| Crystal | Symmetry | Functional | Result |
|---|---|---|---|
| NiSbSe | P213 | PBEsol+SOC | intraband plasma frequency Ωp 3.1 eV; root mean square electron velocity on the Fermi surface 0.37 ×10⁶ m/s; electronic density of states N(EF) for both spin directions 0.49 per eV per atom; λ 0.26; electron–phonon transport coupling constant λtr 0.26; energy below which phonons contribute 50% of the transport coupling constant λtr 16 meV |
| Pd7Se2 | P21/c | PBEsol | intraband plasma frequency Ωp 2.4 eV; root mean square electron velocity on the Fermi surface 0.26 ×10⁶ m/s; electronic density of states N(EF) for both spin directions 0.47 per eV per atom; λ 0.40; electron–phonon transport coupling constant λtr 0.41; energy below which phonons contribute 50% of the transport coupling constant λtr 10 meV |
| CrB-type ThPt | - | r2SCAN | intraband plasma frequency Ωp 5.1 eV; root mean square electron velocity on the Fermi surface 0.63 ×10⁶ m/s; logarithmic average phonon frequency ω_log 7.9 meV; Allen–Dynes root-mean-square phonon frequency ω2 9.5 meV; λ⟨(ħω)²⟩ 31 meV²; energy below which phonons contribute 50% of the EPC constant λ 8.6 meV |
| ZrIn2 | I41/amd, #141 | r2SCAN | intraband plasma frequency Ωp 3.5 eV; root mean square electron velocity on the Fermi surface 0.59 ×10⁶ m/s; logarithmic average phonon frequency ω_log 14 meV; Allen–Dynes root-mean-square phonon frequency ω2 16 meV; λ⟨(ħω)²⟩ 59 meV²; energy below which phonons contribute 50% of the EPC constant λ 14 meV |